{"compound": "TaNbAs₂O₁₀", "space_group": "Amm2", "method": "DFT (PBEsol)", "lowest optical phonon at the zone centre (negative if imaginary) [cm⁻¹]": 59.31, "mean electronic relative permittivity": 3.876, "long-wavelength refractive index (mean over directions)": 1.969}
{"compound": "BaAgAuS₂", "space_group": "Cmme", "method": "DFT (PBEsol)", "lowest optical phonon at the zone centre (negative if imaginary) [cm⁻¹]": 38.13}
{"compound": "B2 TiCo", "space_group": "Pm-3m", "system": "+1% biaxial strain in the (110) plane", "method": "MEAM (force field)", "lowest optical phonon at the zone centre (negative if imaginary) [cm⁻¹]": 296.4}
{"compound": "TiB₃N₄", "space_group": "Pm", "method": "hybrid DFT (HSE06)", "lowest optical phonon at the zone centre (negative if imaginary) [cm⁻¹]": 202.4}
{"compound": "ScIn₂N₃", "space_group": "Cmc2₁", "method": "DFT (r2SCAN)", "lowest optical phonon at the zone centre (negative if imaginary) [cm⁻¹]": 72.69, "mean lattice thermal conductivity at 300 K [W/(m K)]": 43.88, "mean lattice thermal conductivity at 300 K with a single isotope of each element [W/(m K)]": 44.08}
{"compound": "delafossite PdCoO₂", "system": "+2.4% biaxial strain in the (0001) plane, other dimensions held", "method": "hybrid DFT (HSE06)", "lowest optical phonon at the zone centre (negative if imaginary) [cm⁻¹]": 169.5}
{"compound": "Rb₂NaBaF₆", "space_group": "Fm3̄m", "method": "DFT (r2SCAN)", "lowest optical phonon at the zone centre (negative if imaginary) [cm⁻¹]": -89.96}
{"compound": "BaRh₂GaAs", "space_group": "I4mm", "method": "DFT (r2SCAN)", "lowest optical phonon at the zone centre (negative if imaginary) [cm⁻¹]": 88.42}
{"compound": "Ru₂Al₃", "space_group": "I4/mmm", "method": "PET-MAD-S 1.6 (machine-learned potential)", "lowest optical phonon at the zone centre (negative if imaginary) [cm⁻¹]": 152.9}
{"compound": "ordered Ta₀.₇₅Nb₀.₂₅Rh", "space_group": "I4/mmm", "method": "DFT (PBEsol)", "lowest optical phonon at the zone centre (negative if imaginary) [cm⁻¹]": 73.61}
{"compound": "Au₂P₂TeSe₃", "space_group": "P1", "method": "HSE06+D3(BJ)", "lowest optical phonon at the zone centre (negative if imaginary) [cm⁻¹]": 51.22}
{"compound": "Cu₂CdPbS₄", "space_group": "I4̄2m", "method": "DFT (LDA)", "lowest optical phonon at the zone centre (negative if imaginary) [cm⁻¹]": 61.08}
{"compound": "ordered InP₀.₄As₀.₆", "space_group": "I4̄m2", "system": "on the lattice of In5P2Sb3", "method": "DFT (PBEsol)", "lowest optical phonon at the zone centre (negative if imaginary) [cm⁻¹]": 44.27}
{"compound": "CdGeSe₂", "space_group": "P4/mmm", "method": "DFT (PBEsol)", "lowest optical phonon at the zone centre (negative if imaginary) [cm⁻¹]": -92.59}
{"compound": "In2Al3As3P2", "space_group": "R3m", "system": "-0.5% biaxial strain in the (0001) plane", "method": "DFT (PBEsol)", "lowest optical phonon at the zone centre (negative if imaginary) [cm⁻¹]": 40.39, "mean electronic relative permittivity": 10.16, "long-wavelength refractive index (mean over directions)": 3.188}
{"compound": "Sr₂Mg₂SiGe", "space_group": "Pmc2₁", "method": "DFT (r2SCAN)", "lowest optical phonon at the zone centre (negative if imaginary) [cm⁻¹]": 85.27}